r2SCAN predicts that Pa2W3Si4 (P2_1/c, monoclinic) has a cell volume of 304.0 Å³ and a number of atoms in the cell of 18.
r2SCAN predicts that Bi2SnO5 (Cmc2_1, orthorhombic) has a cell volume of 508.1 Å³ and a number of formula units Z of 4.
PBEsol gives cubic cesium sodium iron chloride a cell volume of 1081 Å³ and a number of formula units Z of 4.
MACE-MPA-0 (machine-learned potential) predicts that ordered In0.75Al0.25Bi (Pm, monoclinic) has a cell volume (8 atoms) of 302.3 Å³.
r2SCAN gives Ba3ZnTiWO9 (P6_3mc, hexagonal) a cell volume of 414.9 Å³ and a number of atoms in the cell of 30.
PBEsol gives Tl2ZrF6 (P-3m1, trigonal) a cell volume of 155.3 Å³ and a number of atoms in the cell of 9.
MACE-MPA-0 (machine-learned potential) predicts that MnFe5Ni (I4mm, tetragonal) has a cell volume of 159.9 Å³ and a number of formula units Z of 2.
r2SCAN+U predicts that Sr4FeO5 (Pmmn, orthorhombic) has a cell volume of 320.8 Å³ and a number of formula units Z of 2.